Computed values

| compound | symmetry | system | experiment | method | result |
|---|---|---|---|---|---|
| orthorhombic Ga2Se3 | Imm2 | - | Ga2Se3 (cubic, F-43m): standard entropy 179.9 J/(mol K) (298 K); Ga2Se3 (monoclinic, Cc): linear thermal expansion coefficient 8.9 10⁻⁶/K; Ga2Se3 (phase not stated): heat capacity 27.786 cal/(mol K) (298 K) | DFT-r2SCAN | lowest ω$_{opt}$(Γ) (< 0 if imaginary) 49.18 1/cm; linear CTE α$_{avg}$ (300 K) 9.523 10⁻⁶/K; overall Grueneisen parameter (T = 300 K) 0.608; isobaric heat capacity at 300 K 118.15 J/(mol K); entropy at 298.15 K 181.05 J/(mol K) |
| Sr$_{2}$ZnAs$_{2}$ | Cmc2$_{1}$, #36 | - | - | r2SCAN+rVV10 | isochoric heat capacity C$_{V}$ at T = 50 K 49.0 J/(mol K); isochoric heat capacity C$_{V}$ at T = 100 K 93.0 J/(mol K); isochoric heat capacity C$_{V}$ at T = 200 K 115.5 J/(mol K); isochoric heat capacity C$_{V}$ at T = 298 K 120.5 J/(mol K); isochoric heat capacity C$_{V}$ at T = 600 K 123.5 J/(mol K); isochoric heat capacity C$_{V}$ at T = 1000 K 124.5 J/(mol K) |
| Nb$_{3}$Se$_{4}$S$_{2}$ | P3m1, #156 | - | - | r2SCAN+rVV10 | distance to the convex hull 26 meV per atom; atomisation energy per atom 5.20 eV/atom; DOS at the Fermi level 0.37 per eV per atom; unrenormalised electronic heat capacity coefficient 7.83 mJ/(mol K²); density 5.48 g/cm³ |
| Sr$_{2}$Ir$_{3}$Ga$_{9}$ | C2/c, #15 | - | - | DFT-r2SCAN | distance to the convex hull 0.0 meV per atom; atomisation energy per atom 4.19 eV/atom; DOS at the Fermi level 0.34 per eV per atom; unrenormalised electronic heat capacity coefficient 11.1 mJ/(mol K²); density 9.32 g/cm³; E$_{form}$ (SOC) -0.578 eV/atom |
| pyrochlore holmium tin oxide (Ho2Sn2O7) | - | element: Ho | - | r2SCAN, harmonic | ω$_{upper}$/ω$_{lower}$ of the lowest phonon gap (r2SCAN, 1 if none) 1.04; r2SCAN ZPE 64.0 meV per atom; phonon entropy at 298 K calculated with r2SCAN 230 J/(mol K); Ho phonon band center from r2SCAN 119 1/cm; average force constant of the Ho atoms from the r2SCAN meta-GGA 181 N/m; RMS displacement of Ho along one axis at 0 K (r2SCAN) 0.0324 Å |
| AlNi$_{4}$Sb | F$\bar{4}$3m, #216 | - | - | PBEsol+DMFT | γ$_{el}$ 9.210 mJ/(mol K²) |
| AgIn$_{5}$S$_{8}$ | F$\bar{4}$3m, #216 | element: Ag, at: L | - | r2SCAN, harmonic, at constant volume | constant-volume heat capacity at 298 K (r2SCAN, harmonic approximation) 322 J/(mol K) |
| HfNb$_{6}$P$_{4}$ | P$\bar{6}$m2, #187 | - | - | PBEsol+DMFT | γ$_{el}$ 28.06 mJ/(mol K²) |